DFT results

## Sn2Zr3ScC2 (No. 156)
r2SCAN results
plasma energy: 4.2 eV
root mean square Fermi speed: 0.58 ×10⁶ m/s
states of both spins at Fermi level: 0.36 per eV per atom
electron phonon coupling lambda: 0.35
transport electron phonon coupling: 0.38
phonon energy below which half of the transport coupling lies: 19 meV

## Nb3Te2 (I4/mmm)
r2SCAN results
plasma energy: 4.1 eV
root mean square Fermi speed: 0.56 ×10⁶ m/s
coupling weighted logarithmic mean phonon energy: 14 meV
coupling weighted root mean square phonon energy: 17 meV
lambda times mean square phonon energy: 150 meV²
phonon energy below which half of lambda lies: 16 meV

## Ga2Hf (No. 141)
r2SCAN results
plasma energy: 4.2 eV
root mean square Fermi speed: 0.63 ×10⁶ m/s
coupling weighted logarithmic mean phonon energy: 14 meV
coupling weighted root mean square phonon energy: 17 meV
lambda times mean square phonon energy: 96 meV²
phonon energy below which half of lambda lies: 14 meV

## AlZn2CaSi (No. 44)
r2SCAN results
plasma energy: 4.8 eV
root mean square Fermi speed: 0.88 ×10⁶ m/s
states of both spins at Fermi level: 0.21 per eV per atom
electron phonon coupling lambda: 0.27
transport electron phonon coupling: 0.26
phonon energy below which half of the transport coupling lies: 19 meV

## Ti4InN3 (No. 194)
r2SCAN results
plasma energy: 1.7 eV
root mean square Fermi speed: 0.24 ×10⁶ m/s
coupling weighted logarithmic mean phonon energy: 33 meV
coupling weighted root mean square phonon energy: 41 meV
lambda times mean square phonon energy: 320 meV²
phonon energy below which half of lambda lies: 32 meV

## SnNi2Pr2 (No. 71)
r2SCAN results
plasma energy (a): 3.5 eV
plasma energy (b): 3.0 eV
plasma energy (c): 3.0 eV

## Ta5As4 (No. 87)
r2SCAN results
plasma energy: 2.6 eV
root mean square Fermi speed: 0.40 ×10⁶ m/s
coupling weighted logarithmic mean phonon energy: 16 meV
coupling weighted root mean square phonon energy: 19 meV
lambda times mean square phonon energy: 110 meV²
phonon energy below which half of lambda lies: 16 meV

## RhB (P63/mmc)
r2SCAN results
plasma energy: 4.8 eV
root mean square Fermi speed: 0.84 ×10⁶ m/s
states of both spins at Fermi level: 0.13 per eV per atom
electron phonon coupling lambda: 0.16
transport electron phonon coupling: 0.17
phonon energy below which half of the transport coupling lies: 22 meV

## PdSrGe3 (No. 107)
r2SCAN results
plasma energy: 5.2 eV
root mean square Fermi speed: 0.82 ×10⁶ m/s
coupling weighted logarithmic mean phonon energy: 13 meV
coupling weighted root mean square phonon energy: 16 meV
lambda times mean square phonon energy: 120 meV²
phonon energy below which half of lambda lies: 13 meV

## W3Ti (No. 123)
PBEsol + SOC results
plasma energy: 6.8 eV
root mean square Fermi speed: 0.57 ×10⁶ m/s
states of both spins at Fermi level: 0.87 per eV per atom
electron phonon coupling lambda: 0.41
transport electron phonon coupling: 0.40
phonon energy below which half of the transport coupling lies: 19 meV

## half-Heusler BiCuMg
PBEsol + SOC results
plasma energy: 3.4 eV
root mean square Fermi speed: 0.73 ×10⁶ m/s
states of both spins at Fermi level: 0.17 per eV per atom
electron phonon coupling lambda: 0.18
transport electron phonon coupling: 0.17
phonon energy below which half of the transport coupling lies: 9.9 meV

## CuLaSb2 (No. 129)
r2SCAN results
plasma energy (a): 5.7 eV
plasma energy (c): 1.5 eV

## Al6AuSr (No. 123)
PBEsol + SOC results
plasma energy: 4.2 eV
root mean square Fermi speed: 0.76 ×10⁶ m/s
coupling weighted logarithmic mean phonon energy: 18 meV
coupling weighted root mean square phonon energy: 26 meV
lambda times mean square phonon energy: 170 meV²
phonon energy below which half of lambda lies: 24 meV

## PbLi3 (No. 225)
PBEsol + SOC results
plasma energy: 4.8 eV
root mean square Fermi speed: 0.71 ×10⁶ m/s
states of both spins at Fermi level: 0.32 per eV per atom
electron phonon coupling lambda: 0.47
transport electron phonon coupling: 0.47
phonon energy below which half of the transport coupling lies: 7.8 meV

## Zn4Ca (No. 139)
r2SCAN results
plasma energy: 7.4 eV
root mean square Fermi speed: 0.90 ×10⁶ m/s
coupling weighted logarithmic mean phonon energy: 10 meV
coupling weighted root mean square phonon energy: 14 meV
lambda times mean square phonon energy: 110 meV²
phonon energy below which half of lambda lies: 10 meV

## CaCu5-type Cu5Sr
r2SCAN results
plasma energy: 5.9 eV
root mean square Fermi speed: 0.67 ×10⁶ m/s
states of both spins at Fermi level: 0.45 per eV per atom
electron phonon coupling lambda: 0.29
transport electron phonon coupling: 0.30
phonon energy below which half of the transport coupling lies: 15 meV